DFT results

HSE06 run on NiAu2F8 (space group C2) finished: theoretical band gap = 3.91 eV
r2SCAN+U run on HoCuO3 (space group Cmc21), no spin finished: density = 7.53 g/cm³